| Crystal | Space group | Method | Result |
|---|---|---|---|
| Sn₃ZrS₈ | C2/m | optB88-vdW | volume of the unit cell (Z = 2) 563.4 Å³ |
| Ga₅PAs₃Sb | Imm2 | DFT (r2SCAN) | unit-cell volume 467.2 Å³; number of formula units Z 2; volume per atom 23.36 Å³ |
| Ti2Ru4RhAl3 | P4mm | DFT-PBEsol | cell volume 135.8 Å³; number of atoms in the cell 10; volume per atom 13.58 Å³ |
| LiIn2S3I | Cm | hybrid DFT (HSE06) | unit cell volume (14 atoms) 388.0 Å³ |
| TiNa₂N₂ | P3̄m1 | HISS | unit-cell volume (Z = 1) 75.57 Å³ |
| In2S | P31m | r²SCAN+rVV10 | cell volume 222.7 Å³; number of atoms in the cell 9 |
| Pt₂PbO₃ | Cmmm | DFT-PBEsol | volume of the conventional unit cell 181.2 Å³; number of atoms in the cell 12 |
| RhMg₂Sr | Cmcm | DFT (r2SCAN) | volume of the conventional unit cell (16 atoms) 392.0 Å³ |
| V₂Hf₃N₅ | Immm | SevenNet-l3i5 (machine-learned potential) | unit cell volume 214.7 Å³; number of atoms in the cell 20; volume per atom 10.74 Å³ |
| Mo₂MgS₄ | P1̄ | hybrid DFT (HSE06) | unit cell volume 239.3 Å³; number of atoms in the cell 14 |
| Hg₂STe | I4̄2d | Stillinger-Weber (force field) | volume of the unit cell 464.9 Å³; number of formula units Z 4 |
| NiLaAs | P6₃/mmc | PET-OMat-S (machine-learned potential) | unit cell volume 123.8 Å³; number of formula units Z 2 |